Computed values

Formula, Space group, Functional, Net magnetic moment [μB/atom]
LiVF3, P6322, r²SCAN+U, 0.00